rhombohedral InSiTe [R-3m, No. 166] by r2SCAN+rVV10 => CV at 50 K 27.3 J/(mol K), CV at 100 K 47.1 J/(mol K), CV at 200 K 63.9 J/(mol K), CV at 298 K 69.3 J/(mol K), CV at 600 K 73.2 J/(mol K), CV at 1000 K 74.4 J/(mol K)
TaIrAuNi [I-4m2] by PBEsol+DMFT => coefficient of the T-linear term in the electronic heat capacity 4.912 mJ/(mol K²)
orthorhombic TiCo2NiAl2 [Amm2, No. 38] by PBEsol+DMFT => coefficient of the T-linear term in the electronic heat capacity 11.826 mJ/(mol K²)
Sr3Sn2Bi4 [C2/c] by r2SCAN+rVV10 => energy above the ground-state hull 82 meV per atom, crystal binding energy relative to isolated atoms 3.17 eV atom⁻¹, Fermi-level density of states 0.11 per eV per atom, bare linear specific-heat coefficient γb 2.25 mJ/(mol K²), crystallographic density Dx 6.85 g cm⁻³, E_form (SOC) -0.613 eV atom⁻¹
tetragonal SrNi2B2N [I4/mmm, No. 139] by PBEsol+DMFT => coefficient of the T-linear term in the electronic heat capacity 10.128 mJ/(mol K²)
AgGaAl2 [R-3m] by r2SCAN => energy above the ground-state hull 45 meV per atom, crystal binding energy relative to isolated atoms 3.20 eV atom⁻¹, Fermi-level density of states 0.30 per eV per atom, bare linear specific-heat coefficient γb 2.84 mJ/(mol K²), crystallographic density Dx 5.80 g cm⁻³
NaHg6In [Cmmm] by r2SCAN => energy above the ground-state hull 14 meV per atom, crystal binding energy relative to isolated atoms 0.89 eV atom⁻¹, Fermi-level density of states 0.28 per eV per atom, bare linear specific-heat coefficient γb 5.36 mJ/(mol K²), crystallographic density Dx 11.03 g cm⁻³, E_form (SOC) -0.103 eV atom⁻¹
TaMo2 [Fd-3m] by PBEsol+DMFT => coefficient of the T-linear term in the electronic heat capacity 8.979 mJ/(mol K²)
CuPSe [Pnma] by r2SCAN => CV at 50 K 19.5 J/(mol K), CV at 100 K 42.6 J/(mol K), CV at 200 K 62.1 J/(mol K), CV at 298 K 68.4 J/(mol K), CV at 600 K 73.2 J/(mol K), CV at 1000 K 74.1 J/(mol K)
CaMg2S3 [P-3m1] by r2SCAN => entropy of lattice vibrations at 50 K 6.0 J/(mol K), entropy of lattice vibrations at 100 K 36.6 J/(mol K), entropy of lattice vibrations at 200 K 105.6 J/(mol K), entropy of lattice vibrations at 298 K 157.2 J/(mol K), entropy of lattice vibrations at 600 K 256.8 J/(mol K), entropy of lattice vibrations at 1000 K 331.8 J/(mol K)
trigonal EuRuTeO6 [P-31c, No. 163] by r2SCAN => energy above the ground-state hull 15 meV per atom, crystal binding energy relative to isolated atoms 4.84 eV atom⁻¹, Fermi-level density of states 0.52 per eV per atom, bare linear specific-heat coefficient γb 11.07 mJ/(mol K²), crystallographic density Dx 6.52 g cm⁻³, E_form (SOC) -1.748 eV atom⁻¹
tetragonal Y2MgHfN [P4/mmm, No. 123] by r2SCAN => energy above the ground-state hull 105 meV per atom, crystal binding energy relative to isolated atoms 4.97 eV atom⁻¹, Fermi-level density of states 0.78 per eV per atom, bare linear specific-heat coefficient γb 9.25 mJ/(mol K²), crystallographic density Dx 6.16 g cm⁻³, E_form (SOC) -0.747 eV atom⁻¹
cubic ZrFe4Au [F-43m, No. 216], -1.5% (001) biaxial strain, out-of-plane dimension fixed by PBEsol+DMFT => coefficient of the T-linear term in the electronic heat capacity 176.94 mJ/(mol K²)
fergusonite YNbO4 [C2/c] by r2SCAN => entropy of lattice vibrations at 50 K 5.4 J/(mol K), entropy of lattice vibrations at 100 K 25.2 J/(mol K), entropy of lattice vibrations at 200 K 72.0 J/(mol K), entropy of lattice vibrations at 298 K 112.8 J/(mol K), entropy of lattice vibrations at 600 K 201.6 J/(mol K), entropy of lattice vibrations at 1000 K 274.2 J/(mol K)
tetragonal GaTiO [P4/nmm, No. 129] by PBEsol+DMFT => coefficient of the T-linear term in the electronic heat capacity 4.560 mJ/(mol K²)
monoclinic Rb2In2As2O [C2/m, No. 12] by r2SCAN+rVV10, harmonic => maximum phonon frequency (dispersion-corrected r2SCAN) 661 cm-1, S_vib(298 K, r2SCAN+vdW) 281.4 J/(mol K), most negative phonon frequency with r2SCAN+rVV10 (imaginary shown as negative, 0 if no mode is imaginary) 0 cm-1, square root of the one-axis MSD of indium atoms at 0 K calculated with the r²SCAN functional 0.0393 Å, In-sublattice mean force constant at the r2SCAN level 155 N/m, one-dimensional root-mean-square displacement of indium at 298 K from dispersion-corrected r2SCAN 0.1026 Å
tetragonal Pd9AgBi2 [P4/mmm, No. 123] by r2SCAN => energy above the ground-state hull 8 meV per atom, crystal binding energy relative to isolated atoms 3.88 eV atom⁻¹, Fermi-level density of states 0.54 per eV per atom, bare linear specific-heat coefficient γb 15.4 mJ/(mol K²), crystallographic density Dx 12.36 g cm⁻³, E_form (SOC) -0.146 eV atom⁻¹
orthorhombic Ca2HfO4 [Pbam, No. 55] by r2SCAN+rVV10, quasi-harmonic to first order, at constant pressure, with the electrons' part, if any => Cp(300 K) from r2SCAN 141.4 J/(mol K)
TaCo2Cu [I4/mmm] by r2SCAN => energy above the ground-state hull 35 meV per atom, crystal binding energy relative to isolated atoms 5.39 eV atom⁻¹, Fermi-level density of states 0.53 per eV per atom, bare linear specific-heat coefficient γb 5.04 mJ/(mol K²), crystallographic density Dx 11.98 g cm⁻³, E_form (SOC) -0.072 eV atom⁻¹
trigonal Ba2SrO3 [P-3m1, No. 164] by PET-OMAD-S (machine-learned potential) => lowest zone-center optical phonon frequency (negative if imaginary) 51.45 cm-1, αV/3 (300 K) 16.75 ppm/°C, linear thermal expansion coefficient perpendicular to the c axis at 300 K 11.44 ppm/°C, linear thermal expansion coefficient parallel to the c axis at 300 K 27.36 ppm/°C, heat-capacity-weighted average of the mode Grüneisen parameters at 300 K 1.905, heat capacity at 300 K under constant pressure 143.88 J/(mol K)
hexagonal MgNi2In [P6_3/mmc, No. 194] by PBEsol+DMFT => coefficient of the T-linear term in the electronic heat capacity 9.604 mJ/(mol K²)
ScMn4Si2 [P42/mnm] by r2SCAN => energy above the ground-state hull 34 meV per atom, crystal binding energy relative to isolated atoms 4.17 eV atom⁻¹, Fermi-level density of states 0.60 per eV per atom, bare linear specific-heat coefficient γb 9.80 mJ/(mol K²), crystallographic density Dx 5.22 g cm⁻³
orthorhombic Y4Pd3Al [Pmm2, No. 25] by r2SCAN => energy above the ground-state hull 25 meV per atom, crystal binding energy relative to isolated atoms 4.84 eV atom⁻¹, Fermi-level density of states 0.64 per eV per atom, bare linear specific-heat coefficient γb 12.16 mJ/(mol K²), crystallographic density Dx 6.33 g cm⁻³
orthorhombic La3Ni2Al2 [Pbcm, No. 57] by r2SCAN => energy above the ground-state hull 40 meV per atom, crystal binding energy relative to isolated atoms 4.46 eV atom⁻¹, Fermi-level density of states 0.76 per eV per atom, bare linear specific-heat coefficient γb 12.53 mJ/(mol K²), crystallographic density Dx 6.05 g cm⁻³
monoclinic YScC [P2_1/m, No. 11] by r2SCAN+rVV10 => energy above the ground-state hull 32 meV per atom, crystal binding energy relative to isolated atoms 5.90 eV atom⁻¹, Fermi-level density of states 0.43 per eV per atom, bare linear specific-heat coefficient γb 3.03 mJ/(mol K²), crystallographic density Dx 3.95 g cm⁻³
rhombohedral La2Mg16Ga [R3m, No. 160] by r2SCAN => energy above the ground-state hull 32 meV per atom, crystal binding energy relative to isolated atoms 2.11 eV atom⁻¹, Fermi-level density of states 0.30 per eV per atom, bare linear specific-heat coefficient γb 13.5 mJ/(mol K²), crystallographic density Dx 2.66 g cm⁻³
tetragonal WIr [P4/mmm, No. 123] by r2SCAN => standard entropy at 298.15 K 71.58 J/(mol K)
CoPt2Ni4 [P-1] by PBEsol+DMFT => coefficient of the T-linear term in the electronic heat capacity 105.98 mJ/(mol K²)
orthorhombic Ba2Ca3Zn2 [Cmmm, No. 65] by r2SCAN => energy above the ground-state hull 35 meV per atom, crystal binding energy relative to isolated atoms 2.01 eV atom⁻¹, Fermi-level density of states 0.99 per eV per atom, bare linear specific-heat coefficient γb 16.31 mJ/(mol K²), crystallographic density Dx 3.35 g cm⁻³
amorphous B35C56N9 (at.%, density 2.720 g/cm³) by r2SCAN+rVV10 (remark: a learned potential made the glass) => vibrational entropy at 300 K 0.678 k_B per atom, zero point energy EZP 148 meV per atom
tetragonal MgRhAl5 [P4/mmm, No. 123] by r2SCAN => energy above the ground-state hull 45 meV per atom, crystal binding energy relative to isolated atoms 3.95 eV atom⁻¹, Fermi-level density of states 0.31 per eV per atom, bare linear specific-heat coefficient γb 5.04 mJ/(mol K²), crystallographic density Dx 3.70 g cm⁻³
tetragonal MgZr2Ti [P4/mmm, No. 123] by PBEsol+DMFT => coefficient of the T-linear term in the electronic heat capacity 8.744 mJ/(mol K²)